Task: estimate the DFT-HSE06 result for monoclinic Mn1 Sb1 Te3 (C2/m, #12).
Answer: magnetic moment per formula unit 0.00 μB

Q: What does r2SCAN+U give for TiO (P-62m)?
A: The magnetic moment per formula unit is 0.00 μB.

Q: What does r2SCAN+U give for cubic Fe5 Li1 O8 (P4332, #212)?
A: The magnetic moment per formula unit is 5.00 μB.

Q: What does DFT-HSE06 give for rhombohedral Co1 O12 Sc6 (R-3, #148) (remark: another spin order may be lower)?
A: The magnetic moment per formula unit is 3.00 μB.

Task: estimate the r2SCAN+rVV10 result for orthorhombic Ge2 Sc3 Te1 (Pmmn, #59).
Answer: magnetic moment per formula unit 0.00 μB

Q: What does DFT-HSE06 give for Cs2Fe2HfO3(PO4)2 (R32)?
A: The magnetic moment per formula unit is 0.00 μB.

Task: estimate the optB88-vdW result for TaNiCo4 (F-43m) (remark: another spin order may be lower).
Answer: magnetic moment per formula unit 3.79 μB

Q: What does r2SCAN+rVV10 give for orthorhombic Cu2 Si1 Te3 (Cmc21, #36)?
A: The magnetic moment per formula unit is 0.00 μB.